DFT results

## Cs3RbMn2Cl9 in P-3m1, #164
r2SCAN+U+rVV10 results
electrons per atom (filled shells, Cs 5p): 6.0
band centre from the Fermi level (filled shells, Cs 5p): -7.00 eV
electrons per atom (filled shells, Rb 4p): 6.0
band centre from the Fermi level (filled shells, Rb 4p): -9.54 eV
electrons per atom (filled shells, Mn 3d): 5.1
band centre from the Fermi level (filled shells, Mn 3d): -3.68 eV

## Nb2RhS6 in C2/m
r2SCAN+rVV10 results
permittivity at 633 nm (ε1): 11
permittivity at 633 nm (ε2): 8.1

## Re2MoS5Te in Cm
rVV10 results
calculated band gap: 0.00 eV

## alpha-tin monoxide
r2SCAN+rVV10 results
interband ε2 (0.5 eV): 0.00
interband ε2 (0.75 eV): 0.00
interband ε2 (1 eV): 0.00
interband ε2 (1.25 eV): 0.00
interband ε2 (1.5 eV): 0.00
interband ε2 (2 eV): 0.00

## Pt3Au7 in C2/m, #12
r2SCAN meta-GGA results
volume: 16.8 Å³/atom

## Ni2V4O9 in Cc, #9
r2SCAN+U shifted to the HSE06 gap results
refractive index at long wavelengths: 2.81
electronic permittivity: 7.89
refractive index at 589 nm: 2.87
birefringence at long wavelengths: 0.054
birefringence at 589 nm: 0.322
onset of direct absorption at 1 per μm: 1.63 eV

## CaY3Mg4 in P4/mmm, #123
r2SCAN meta-GGA results
states at the Fermi level: 0.74 per eV per atom

## BaAg2HfS4 in I222, #23
r2SCAN+rVV10 results
electron mass (along a): 0.62 m_e
electron mass (along c): 0.74 m_e
electron mass (along b): 1.1 m_e

## FeAl2 in Fddd
PET-OMat-S (machine-learned potential) results
formation energy: -0.30 eV/atom
measured: FeAl2 (P-1): formation enthalpy = -81.46 kJ/mol (298 K)

## Co2Zn2Ge in P-3m1, #164, under uniaxial strain of -1.6% in the [11-20] direction
r2SCAN meta-GGA results
lowest optical phonon at the zone centre (negative if imaginary): 116.6 cm⁻¹

## HfNTe in P4/nmm, #129
r2SCAN meta-GGA results
density: 7.89 g/cm³
energy above competing phases: 174 meV/atom
cohesive energy: 5.70 eV/atom
states at Fermi level: 0.24 per eV per atom

## NiAs(10-10) with a TiGe2(111) overlayer
r2SCAN+rVV10 results
work of separation: 1.86 J/m²
shortest distance across: 2.35 Å
contact potential: -0.600 eV

## La2Ag in I4/mmm, #139
r2SCAN meta-GGA results
absorption of a small sphere in water (400 to 700 nm): 22 μm²/μm³
absorption of a small sphere in water (700 to 1350 nm): 4.9 μm²/μm³

## ZrTi2Ni4As4 in Pm, #6
r2SCAN meta-GGA results
states at the Fermi level: 0.21 per eV per atom

## Cs2CrF6 in Fm-3m
r2SCAN+U results
gap slope with pressure: -25.3 meV/GPa
calculated gap slope with log volume: 0.47 eV
calculated least direct gap slope with log volume: 0.27 eV
log moment slope with log volume: 0.01
hydrostatic bulk modulus: 18.4 GPa

## hexagonal gallium nitride, Cr_{Ga}
r2SCAN with HSE06 band edges results
emission width at 300 K (hole capture at charge 0): 0.52 eV

## In4HgTe3 in P2/c, #13, Hg_{In}[0] (next to 2 Hg and 4 Te), vs. pure elements, 32 atoms/cell
DFT (PBEsol) results
formation energy: 0.21 eV

## Na5PoO6 in C2/m
r2SCAN meta-GGA results
calculated band gap: 0.00 eV

## RuGa2 in Fddd, #70, +0.75% equibiaxial strain in (001)
DFT (PBEsol) results
calculated smallest direct gap: 1.016 eV

## SrO2 in Immm
Boltzmann equation in the hybrid HSE06 results
share of the lattice thermal conductivity that is tunnelling between modes at 300 K by the Boltzmann equation in HSE06: 3.93 %
ratio of the best direction's lattice thermal conductivity to the worst's at 300 K by the Boltzmann equation in HSE06: 1.60
lattice thermal conductivity in its worst direction at 300 K by the Boltzmann equation in HSE06: 4.13 W/(m K)
mean width of the phonons, as a share of their frequency, at 300 K by the Boltzmann equation in HSE06: 6.72 %
mean lattice thermal conductivity at 300 K by the Boltzmann equation in HSE06: 5.18 W/(m K)
mean lattice thermal conductivity in HSE06 at 300 K in grains of 20 nm: 2.49 W/(m K)

## MgB12C2 in C2/c, electrons
HSE06 + spin-orbit coupling results
highest power factor over relaxation time (300 K): 11 ×10¹⁰ W/(m K² s)
highest power factor over relaxation time (600 K): 35 ×10¹⁰ W/(m K² s)
highest power factor over relaxation time (900 K): 64 ×10¹⁰ W/(m K² s)

## SnS2/In2Se3-tet van der Waals heterostructure
HSE06 with r2SCAN's spin-orbit shift results
calculated lower sheet's gap: 1.504 eV
calculated upper sheet's gap: 2.457 eV

## RhCo3Ni2Al6(001) in C2/m, #12, 18.3 Å thin film
HSEsol results
remark: doubtful: it includes the strain energy of another functional's geometry
surface energy: 2.23 J/m2

## HfZrRhPd in F-43m, #216
r2SCAN meta-GGA results
plasma frequency: 5.95 eV
rms Fermi velocity: 5.46 ×10⁵ m/s
resistivity times mean free path: 7.68 ×10⁻¹⁶ Ω m²

## BaAuSi2P3 in P2_1/m, #11
r2SCAN meta-GGA results
lowest optical phonon at the zone centre (negative if imaginary): 37.36 cm⁻¹
mean electronic relative permittivity: 9.505
long-wavelength refractive index (mean over directions): 3.083

## NaBC in P6_3/mmc, #194
DFT (PBEsol) results
formation energy: -0.03 eV/atom

## non-crystalline Si-Zr-O-N (cation ratio Si:Zr = 88:12, N/(N+O) = 0.72)
r2SCAN with HSE06's shift results
remark: a learned potential made the glass
calculated Tauc gap: 3.912 eV
refractive index at 633 nm: 1.991

## Ca4Cu in Pm-3m, #221
DFT (PBEsol) results
lowest optical phonon at the zone centre (negative if imaginary): 61.38 cm⁻¹
electron-phonon coupling constant λ: 0.171
electrons' mean free path at 300 K: 13.91 nm

## CdBeS2 in I-42d, #122, V_{S}
r2SCAN with HSE06 band edges results
emission width at 300 K (electron capture at charge +2): 0.58 eV

## Ag2HgGeSe2Te2 in Fmm2, -3% uniaxial strain along [100]
SG4 results
energy relative to the unstrained cell: 2.715 meV/atom
uniaxial stress, positive in tension: -1.012 GPa

## Pd5PbP in P4/mmm
r2SCAN meta-GGA results
interband ε2 (3 eV): 12
interband ε2 (5 eV): 6.5

## ordered Ge0.25Si0.75 in Pmmn, #59
HSE06 hybrid DFT results
calculated widest gap near the Fermi level: 1.117 eV
calculated gap between filled and empty levels: 1.117 eV